DFT results

the neptunium germanide Np5Ge4 [P63/mcm] was studied in r²SCAN, where its nearest neighbours (Np–Ge) equals 2.95 Å and its nearest neighbours (Np–Np) equals 3.01 Å.

Within r²SCAN+U, chromium arsenate (CrAsO4) [Cmcm] is found to have a nearest neighbours (As–O) of 1.66 Å and a nearest neighbours (Cr–O) of 1.94 Å.

Within r²SCAN+rVV10, ordered Sn0.75Ge0.25Br2 [R-3m] is found to have a nearest neighbours (Ge–Br) of 2.84 Å and a nearest neighbours (Sn–Br) of 2.97 Å.

C10H8CoN14 [C2/c] was studied in r²SCAN+rVV10, where its nearest neighbours (N–H) equals 1.01 Å, its nearest neighbours (C–H) equals 1.08 Å, its nearest neighbours (C–N) equals 1.16 Å, its nearest neighbours (N–N) equals 1.32 Å and its nearest neighbours (Co–N) equals 2.05 Å.